DFT results

Within r2SCAN, Y3InB (Pm-3m, no. 221) is found to have a G of 39 GPa and a Young's modulus of elasticity of 97 GPa.